Computed values

r2SCAN+rVV10 gives Cs6YTe4 [P63mc] a cell volume per atom of 52.4 Å^3/atom. r2SCAN gives Cu2MoO6 [C2/c] a ΔH_f of -1.14 eV atom⁻¹. PET-OMat-S (machine-learned potential) predicts that NbWRuCu [Pmm2] has a cell volume per atom of 15.1 Å^3/atom. r2SCAN+rVV10 gives Na3AmCl6 [R3, No. 146] a conduction-band density-of-states effective mass of 19 m_0, a conduction-band effective DOS at room temperature of 2.1e+21 cm⁻³, a splitting between the lowest CB and the next like-spin CB of 3.71 eV, an energy distance to the bottom of the conduction band of opposite spin of 2.56 eV, an effective hole mass of 46 m_0 and a hole density-of-states effective mass of 14 m_0. r2SCAN gives La3Pd2Zn9 [Immm, No. 71] (remark: metallic, and in good metals electrons carry most of the heat) a ratio of bulk modulus to shear modulus of 2.43, a longitudinal wave speed c_L of 4.02 km s⁻¹, a speed of sound (transverse waves) of 2.07 km s⁻¹, a v_m of 2.32 km s⁻¹, a Θ_D of 259 K and a κ_L,min of 0.64 W m⁻¹ K⁻¹. optB88-vdW predicts that BaAg2SnTe4 [I222, No. 23] (remark: without LO-TO splitting) has a maximum zone-center phonon frequency (no LO-TO splitting) of 172 1/cm. r2SCAN+U gives CoMn3O8 [P6_3mc, No. 186] a nearest-neighbour Co–O distance of 1.87 angstrom and a nearest-neighbour Mn–O distance of 1.88 angstrom. r2SCAN predicts that Y2Pd4ZnSn3 [P-4m2] has a nearest-neighbour Pd–Sn distance of 2.55 angstrom, a nearest-neighbour Pd–Zn distance of 2.61 angstrom and a nearest-neighbour Y–Pd distance of 3.28 angstrom. r2SCAN+rVV10 gives the (110) surface plane of NaLi3CuAgSb2 [Pmm2, No. 25] a specific surface energy of 0.74 J m⁻². r2SCAN gives Y3Ru2Ge [P4/mmm, No. 123] a N_4d(E_F) of Y in states/(eV·Y atom) of 0.27, a N_4d(E_F) of Ru in states/(eV·Ru atom) of 0.44, a N_4s(E_F) of Ge in states/(eV·Ge atom) of 0.030 and a N_4p(E_F) of Ge in states/(eV·Ge atom) of 0.25. r2SCAN gives La2FeIn8 [P4/mmm, No. 123] an incompressibility of 58 GPa. r2SCAN gives AgZnGa4 [P2/c, No. 13] a R(450 nm) of 81 %, a R(550 nm) of 80 %, a R(633 nm) of 79 % and a R(650 nm) of 79 %.